Simulation summary

LiBeP [P4/nmm]
functional: r²SCAN
mean electron effective mass: 0.34 m_e

SnSe [I4/mmm, no. 139]
functional: r2SCAN+rVV10
density: 5.756 g/cm³
mean distance to the nearest neighbour: 2.717 Å
lattice constant a: 4.236 Å
lattice constant c: 12.71 Å
mean distance from the Sn site to its 5 nearest neighbours: 2.942 Å
observed: SnSe (orthorhombic, Pnma): density = 6.18 g/cm³